Crystal; Space group; Case; Theory; Remark; Result
CsV3O8; P21/m; temperature: 300 K; r2SCAN; -; "κ_L along a in a single 100 nm grain 1.9 W m-1 K-1; intragranular κ_lat along the b axis (grain size 100 nm) 1.8 W m-1 K-1; κ_L ∥ c (within one 100 nm grain) 0.66 W m-1 K-1"
La4TaN5; I4; -; r2SCAN; -; net magnetic moment μ 0.0 μB/atom
Cd4ZnTe5; R3m; Te vacancy (V_{Te}), position 3a, x/a = 0, y/b = 0, z/c = 0.15; DD-RSH-CAM; further charges may be stable; "(+2/0) CTL above the VBM 1.17 eV; (+2/0) CTL below the CBM 0.81 eV"
Rh3AgZn4; P4/mmm; -; r2SCAN; -; "average Rh Bader charge -0.54 e; average Ag Bader charge -0.14 e; average Zn Bader charge 0.44 e"
Rb2N2Se; C2/c; -; r²SCAN+rVV10 shifted to the HSE06 gap; -; "refractive index in the long-wavelength limit 2.04; clamped-ion dielectric permittivity ε(∞) 4.15; n(589 nm) 2.35; long-wavelength birefringence 0.031; 589 nm birefringence 0.024; E_onset (direct absorption, α = 1/μm) 2.68 eV"
Cu2TeSe2; C2/m; (10-1) surface; r²SCAN+rVV10; perhaps lowered by a distortion; surface energy 0.2 J/m^2
Sr2NiSb2; C2/m; -; r²SCAN+rVV10; -; "R at λ = 450 nm 31 %; R at λ = 550 nm 41 %; R at λ = 633 nm 42 %; R at λ = 650 nm 42 %"
Pd5Sn; C2/m; with the lattice vectors of Au5Sn; r2SCAN; -; near-Fermi-level density of states (DOS, window half-width ≈ 0.2 eV) 0.690 states/eV per atom
AgPtO2; P2/m; temperature: 300, mass of: Ag, mass: 27.0; Boltzmann equation in r²SCAN, with Ag's mass set to 27; -; "r2SCAN Boltzmann-transport lattice thermal conductivity κ_lat at 300 K, averaged over x, y and z, with the mass of one element artificially changed 9.33 W m-1 K-1; maximum directional κ_L at 300 K from the r2SCAN phonon Boltzmann transport equation with one element's mass modified 14.42 W m-1 K-1; minimum over directions of the lattice thermal conductivity κ_l at 300 K from r2SCAN Boltzmann transport with mass substitution on one element 3.42 W m-1 K-1; r2SCAN-BTE phonon thermal conductivity anisotropy factor (highest/lowest direction) at 300 K after changing the atomic mass of one element 4.21; direction-averaged κ_L at 300 K without isotope scattering (r2SCAN phonon BTE, modified atomic mass for one element) 9.38 W m-1 K-1; average frequency-normalised phonon broadening at 300 K from Boltzmann transport in r2SCAN with a modified mass for one element 3.25 %"
K2CaZr(C2O4)4·8H2O; I-4; -; r²SCAN+rVV10; -; "abs(C_Q) for Zr 5.68 MHz; Zr NQR frequency ν_NQR (highest line) 1.70 MHz"
AgAm5S8; I-4; -; r2SCAN; -; formation energy -1.8 eV per atom
Al0.75Ga0.25As0.3125P0.5625Sb0.125/Ge on Ge(110); -; -; HSE06+SOC; this method failed a lab check: barrier for electrons; conduction band offset (Ge relative to Al0.75Ga0.25As0.3125P0.5625Sb0.125) 0.038 eV
Nb3Si2; P4/mbm; -; PBEsol; -; near-Fermi-level density of states (DOS, window half-width ≈ 0.2 eV) 0.669 states/eV per atom
chalcopyrite AgGaSe2; I-42d; Ag vacancy (V_{Ag}); HSE06; -; "(0/−1) CTL above the VBM 0.05 eV; (0/−1) CTL below the CBM 1.39 eV"
GaNbF6; Fm-3m; -; PBEsol; without LO-TO splitting; maximum zone-center phonon frequency (no LO-TO splitting) 659 1/cm
CeThPt6; P4/mmm; -; r2SCAN; -; D(E_F) 0.63 per eV per atom
LaYFe10; Pmmm; -; r2SCAN; -; "unscreened plasma frequency 3.63 eV; v_F,rms 3.17 ×10⁵ m/s; bulk resistivity × electron mean free path 16.3 ×10⁻¹⁶ Ω m²; smallest principal plasma frequency 3.41 eV; plasma frequency along the direction where it is highest 3.85 eV; ρλ product along the best axis 14.5 ×10⁻¹⁶ Ω m²"
ZnSiAsP; I212121; Si vacancy (V_{Si}); r²SCAN with HSE06 band edges; further charges may be stable; 300 K emission peak width (FWHM) for capture of a VBM hole by the -2 charge state 0.19 eV
CuMg5Cl12; C2/m; -; r²SCAN+U+rVV10; -; "opposite-spin valence band edge below the VBM 0.22 eV; opposite-spin conduction band edge above the CBM 4.46 eV"
VNi12Zn3; P4/mmm; -; r2SCAN; -; vanadium site moment -0.27 Bohr magnetons
Mn7(PO4)6; P-1; -; r2SCAN; -; net magnetic moment μ 0.0 μB/atom
HfTiSe3Te; P21/m; neutral interstitial Se (Se_{i}), supercell size: 24 atoms, reference: pure elements; r2SCAN; doubtful: it includes the strain energy of another functional's geometry; formation enthalpy 1.6 eV
Li6FeCl8; I4/mmm; -; r²SCAN+U; -; "electron DOS mass m_de 19 mₑ; 300 K effective density of conduction-band states N_C 2e+21 cm⁻³; splitting between the lowest CB and the next like-spin CB 0.17 eV; density of states effective mass of holes 17 mₑ; valence-band effective DOS at 300 K 1.8e+21 cm⁻³; energy separation to the next valence band of the same spin 0.49 eV"
cubic SrMoO3; Pm-3m; (210) surface, ending in MoO1.5 (out of MoO2) over SrO; r2SCAN; -; work function Φ 3.2 eV